When Y3Ni4Zn2 (space group Amm2) is calculated with r2SCAN+rVV10, the cell volume (Z = 2) is 303.8 Å³ and the volume per atom is 16.88 Å³.

When BaZr2SnSe6 (space group P21/m) is calculated with HSE06+D3, the cell volume is 500.2 Å³ and the number of formula units Z is 2.